Calculated properties

We ran DFT (r2SCAN) on interstitial Cl in V5C2 (space group C2/c) (remark: with one C atom pushed out of its site) and found that its V(host + one Cl atom) − V(host) is 13.3 Å^3.